{"formula": "AgW(PO4)2", "sg": "C2/m", "xc": "r2SCAN+U", "ΔHf [eV per atom]": -2.08}
{"formula": "K3Ti2TaO8", "sg": "P-3m1", "xc": "r²SCAN", "energy above the ground-state hull [meV atom⁻¹]": 52, "atomization energy per atom [eV per atom]": 5.91, "mass density [g/cc]": 4.00, "DFT+SOC formation energy [eV per atom]": -2.866}
{"formula": "trigonal cesium bismuth bromide", "xc": "r2SCAN+rVV10", "energy above the ground-state hull [meV atom⁻¹]": 0.0, "atomization energy per atom [eV per atom]": 2.91, "mass density [g/cc]": 4.82, "DFT+SOC formation energy [eV per atom]": -1.372, "lab value": "density = 4.65 g/cm³"}
{"formula": "Cs3ZnBr5", "sg": "I4/mcm", "xc": "r2SCAN+rVV10", "high-frequency edge of the phonon DOS [cm^-1]": 231, "highest Γ-point LO phonon wavenumber [cm^-1]": 231, "mean vibrational frequency [cm^-1]": 83, "Debye temperature from the first moment of the phonon density of states [K]": 159, "width of the widest forbidden frequency range between phonon bands [cm^-1]": 77, "energy of zero-point lattice vibrations [meV atom⁻¹]": 15.4}
{"formula": "potassium nickel trichloride", "sg": "P63cm", "xc": "r2SCAN+U", "average QTAIM atomic volume of K [Å³]": 22.3, "average QTAIM atomic volume of Ni [Å³]": 10.0, "average QTAIM atomic volume of Cl [Å³]": 29.5}
{"formula": "BaCuAu", "sg": "P-6m2", "xc": "r²SCAN", "shear modulus G [GPa]": 20.8, "modulus of elasticity in tension [GPa]": 54.9, "Poisson coefficient": 0.32, "mass density [g/cc]": 8.32, "K [GPa]": 48.7, "universal anisotropy index (5G_V/GR + KV/KR − 6)": 0.17}
{"formula": "Sc6Sn2P", "sg": "P-62m", "xc": "r²SCAN", "real part ε1 of the complex permittivity for 633 nm light": 2.5, "dielectric loss factor ε″ at 633 nm wavelength": 17}
{"formula": "Ac3NpO7", "sg": "Cmcm", "xc": "r2SCAN+U", "energy above the ground-state hull [meV atom⁻¹]": 0.0, "mass density [g/cc]": 8.86}
{"formula": "alpha-Ta5Si3", "sg": "I4/mcm", "xc": "r²SCAN", "one-dimensional rms displacement of Ta atoms at 0 K [Å]": 0.027, "one-dimensional rms displacement of Si atoms at 0 K [Å]": 0.042}
{"formula": "a-Hf₁₅.₂Zr₁₄La₉.₈O₃₆.₆N₂₄.₄", "xc": "r2SCAN+rVV10", "remark": "a learned potential made the glass", "specific heat capacity in the harmonic approximation at 100 K [J/(g K)]": 0.139, "specific heat capacity in the harmonic approximation at 150 K [J/(g K)]": 0.203, "specific heat capacity in the harmonic approximation at 200 K [J/(g K)]": 0.251, "specific heat capacity in the harmonic approximation at 250 K [J/(g K)]": 0.286, "specific heat capacity in the harmonic approximation at room temperature [J/(g K)]": 0.311, "specific heat capacity in the harmonic approximation at 400 K [J/(g K)]": 0.342}
{"formula": "Ta2PtSe2S4", "sg": "C2/m", "xc": "r2SCAN+rVV10", "tantalum electric field gradient (Vzz) [×10²¹ V/m²]": 11.9, "quadrupole asymmetry parameter for tantalum": 0.97, "absolute value of eQV_zz/h at the tantalum nucleus [MHz]": 909, "position of the highest-frequency peak in the tantalum NQR spectrum [MHz]": 175, "selenium electric field gradient (Vzz) [×10²¹ V/m²]": 14.1, "quadrupole asymmetry parameter for selenium": 0.82}
{"formula": "holmium aluminate", "sg": "Pnma", "xc": "HSE", "ion-clamped dielectric constant": 3.70, "RI": 1.92, "linear birefringence": 0.029, "R (below Eg)": 0.100, "αe [Å³ per formula unit]": 5.69}
{"formula": "BaAg2GaSn", "sg": "P4/nmm", "xc": "r²SCAN", "maximum ρλ over the transport axes [×10⁻¹⁶ Ω m²]": 98.3}
{"formula": "ordered TiI2.5Br0.5", "sg": "Amm2", "xc": "HSE", "theoretical minimum direct band gap [eV]": 2.07, "theoretical electronic band gap Eg with SOC included [eV]": 2.05}
{"formula": "Sr4Mn3O8Cl2", "sg": "I4/mmm", "xc": "r2SCAN+U", "CBM effective mass [m₀]": 0.44}
{"formula": "strontium selenite", "sg": "P21/m", "case": "La dopant on a Sr site, defect formation energy minimized over growth conditions", "xc": "r2SCAN with HSE06 band edges", "formation energy (charge +1, Fermi level at VBM) [eV]": -2.31, "formation energy (charge 0, Fermi level at VBM) [eV]": 1.70, "formation energy (charge -1, Fermi level at VBM) [eV]": 4.85}
{"formula": "AuSbO4", "sg": "Cc", "xc": "r²SCAN", "antimony electric field gradient (Vzz) [×10²¹ V/m²]": -19.6, "quadrupole asymmetry parameter for antimony": 0.74, "absolute value of eQV_zz/h at the antimony nucleus [MHz]": 257, "position of the highest-frequency peak in the antimony NQR spectrum [MHz]": 71.0}
{"formula": "NaSrAcCl6", "sg": "P42nm", "xc": "r2SCAN+rVV10", "sodium electric field gradient (Vzz) [×10²¹ V/m²]": 0.158, "quadrupole asymmetry parameter for sodium": 0.56, "absolute value of eQV_zz/h at the sodium nucleus [MHz]": 0.397, "position of the highest-frequency peak in the sodium NQR spectrum [MHz]": 0.209, "strontium electric field gradient (Vzz) [×10²¹ V/m²]": 2.63, "quadrupole asymmetry parameter for strontium": 0.46}
{"formula": "1L Bi2Te3/W(100)", "xc": "r2SCAN+rVV10", "remark": "the sheet didn't stay whole", "unrelaxed work of separation W_sep [J m-2]": 4.010, "equilibrium interlayer distance deq [Å]": 1.856, "contact work function [eV]": 4.205, "VL shift on addition of the two-dimensional layer [eV]": 0.234}
{"formula": "Zn2Ga2Sn2Sb5P", "sg": "C2", "xc": "GGA-PBEsol", "lowest optical phonon frequency at Γ (imaginary shown as negative) [cm^-1]": 38.93}
{"formula": "Ga7AlSb8", "sg": "F-43m", "case": "Sb 3d5/2 core level", "xc": "HSE", "VBM-referenced binding energy (BE) [eV]": 524.96}
{"formula": "EuAg3P2S8", "sg": "C2/c", "xc": "r²SCAN", "shortest P–S distance [Å]": 2.03, "shortest Ag–S distance [Å]": 2.54, "shortest Eu–S distance [Å]": 2.90}
{"formula": "MgNi2O4", "sg": "I41/amd", "case": "absolute temperature 600 K", "xc": "r2SCAN+U", "phonon frequency below which 50% of the heat is carried [cm^-1]": 86, "phonon frequency below which 90% of the heat is carried [cm^-1]": 309}
{"formula": "1L MoTe2/TaN(100)", "xc": "r2SCAN+rVV10", "equilibrium interlayer distance deq [Å]": 2.88, "contact work function [eV]": 3.08, "VL shift on addition of the two-dimensional layer [eV]": 1.06}